Computed values

According to DFT-r2SCAN, NaCu4As2 (R-3m) has a conventional cell volume (hexagonal axes, 21 atoms) of 340.0 Å³ and a volume per atom of 16.19 Å³.
At the DFT-PBE level, ordered Si0.75Ge0.25 (#156) shows a unit cell volume (4 atoms) of 85.04 Å³.